Simulation summary

compound & symmetry & method & remark & result \\
\hline
MgBeF4 & Cmcm & PBEsol & - & volume of the conventional unit cell (24 atoms) 257.8 Å³ \\
TaMoVCrC2 & P4mm & MACE-MPA-0 (machine-learned potential) & - & volume of the conventional unit cell (Z = 1) 69.14 Å³; volume per atom 11.52 Å³ \\
WMoGe & P3m1 & r2SCAN & - & volume of the conventional unit cell (Z = 1) 46.88 Å³ \\
Zn$_2$PI & R3m & PBE+D3(BJ) & - & volume of the conventional unit cell (hexagonal axes) 301.6 Å³; number of formula units Z 3 \\
NiMn$_4$InSe$_8$ & F-43m & vdW-DF2 & doubtful & volume of the conventional unit cell (56 atoms) 1347 Å³ \\
CrSi2-type TaGe$_2$ & - & PBE & - & volume of the conventional unit cell (Z = 3) 147.6 Å³; volume per atom 16.40 Å³ \\
YAl$_2$N$_3$ & Immm & SevenNet-0 (machine-learned potential) & - & volume of the conventional unit cell 130.5 Å³; number of atoms in the cell 12 \\
Cu$_2$K$_3$O$_5$ & Cmmm & r²SCAN+U & - & volume of the conventional unit cell 365.2 Å³; number of formula units Z 2 \\
NiReZr$_2$ & Fm-3m & r²SCAN+rVV10 & - & volume of the conventional unit cell 273.3 Å³; number of formula units Z 4 \\
hcp Re & P63/mmc & PET-MAD-S 1.6 (machine-learned potential) & - & volume of the conventional unit cell (2 atoms) 29.46 Å³; volume per atom 14.73 Å³ \\
InGaSbAs & Cm & LDA & - & volume of the conventional unit cell 666.6 Å³; number of atoms in the cell 24 \\
TiHfPb$_2$O$_6$ & P4mm & SevenNet-0 (machine-learned potential) & - & volume of the conventional unit cell 138.8 Å³; number of formula units Z 1 \\
Bi$_4$Ni$_3$PdZr$_3$ & Pm & PET-OMat-S (machine-learned potential) & - & volume of the conventional unit cell 236.1 Å³; number of formula units Z 1; volume per atom 21.46 Å³ \\
MoW3 & P4/mmm & r2SCAN & - & volume of the conventional unit cell (4 atoms) 63.36 Å³; volume per atom 15.84 Å³ \\
SnHgLi$_2$Se$_4$ & I-42m & HSE06 & - & volume of the conventional unit cell 419.7 Å³; number of formula units Z 2 \\
SnCeRb$_2$S$_4$ & P2/m & r²SCAN+rVV10 & - & volume of the conventional unit cell (Z = 1) 226.9 Å³ \\
MnSrSi$_2$ & I4/mmm & LDA & - & volume of the conventional unit cell 317.4 Å³; number of atoms in the cell 16 \\
TiZr$_6$Te$_2$ & P-62m & PBE & - & volume of the conventional unit cell (9 atoms) 199.6 Å³ \\
SnIn$_2$TeO$_8$ & Cmmm & rev-vdW-DF2 & - & volume of the conventional unit cell 304.5 Å³; number of formula units Z 2 \\
MoSi3 & I4/mmm & r2SCAN & - & volume of the conventional unit cell (16 atoms) 230.6 Å³ \\
Ga$_3$InP$_3$Sb & P3m1 & PBEsol+D3(BJ) & - & volume of the conventional unit cell 184.0 Å³; number of formula units Z 1 \\
Sn$_2$MnCr$_3$ & P4mm & PET-OMat-S (machine-learned potential) & - & volume of the conventional unit cell 87.19 Å³; number of atoms in the cell 6 \\
SnKSb & R3m & HSE06 & - & volume of the conventional unit cell (hexagonal axes) 333.3 Å³; number of formula units Z 3; volume per atom 37.03 Å³ \\
V5Mo2 & I4/mmm & HSE03 & - & volume of the conventional unit cell 191.9 Å³; number of atoms in the cell 14 \\
Al$_7$Ni & I4/mmm & MACE-MPA-0 (machine-learned potential) & - & volume of the conventional unit cell (Z = 2) 244.9 Å³; volume per atom 15.31 Å³ \\
Bi$_5$GeS$_4$ & I4/m & revTPSS & - & volume of the conventional unit cell 513.6 Å³; number of atoms in the cell 20 \\
AlLa$_2$N$_3$ & C2/c & r2SCAN & - & volume of the conventional unit cell 735.8 Å³; number of formula units Z 8 \\
GaRhSr$_2$ & R3m & rev-vdW-DF2 & - & volume of the conventional unit cell (hexagonal axes, 12 atoms) 385.0 Å³ \\
Hf3SeS2 & Cmcm & PBEsol & - & volume of the conventional unit cell 413.2 Å³; number of formula units Z 4 \\
Mo$_3$HfN$_4$ & P-3m1 & PBEsol & - & volume of the conventional unit cell (8 atoms) 81.67 Å³ \\
CoNiKSe$_2$ & I-4m2 & PBEsol & - & volume of the conventional unit cell (Z = 2) 193.7 Å³ \\
Ti$_2$ScSrBa$_2$O$_9$ & P-3m1 & HSE06 & - & volume of the conventional unit cell (15 atoms) 194.6 Å³ \\